Computed values

| compound | space group | functional | result |
|---|---|---|---|
| SrP$_{6}$ | Fddd | DFT-PBEsol | cell volume 1123 Å³; number of formula units Z 8 |
| SrScNi$_{2}$Ga$_{2}$ | P$\bar{3}$m1 | r2SCAN+rVV10 | volume of the conventional unit cell 113.3 Å³; number of formula units Z 1 |
| BiSb$_{3}$Se$_{2}$S$_{4}$ | Cm | PBE+D3(BJ) | unit cell volume 498.3 Å³; number of atoms in the cell 20 |
| PdCu3Ga8 | P4/mmm | MS2 | unit-cell volume 183.6 Å³; number of atoms in the cell 12 |
| Ca$_{2}$HgSn | Fm$\bar{3}$m | r2SCAN+rVV10 | conventional cell volume 436.5 Å³; number of formula units Z 4 |
| SnCSi$_{6}$ | P$\bar{4}$2m | rev-vdW-DF2 | volume of the conventional unit cell (8 atoms) 152.2 Å³ |
| Ru2IrNiSi8 | P2/m | DFT-PBEsol | unit-cell volume (12 atoms) 173.8 Å³ |
| TiVS$_{2}$Te$_{2}$ | P$\bar{6}$m2 | rVV10 | unit-cell volume 136.2 Å³; number of formula units Z 1 |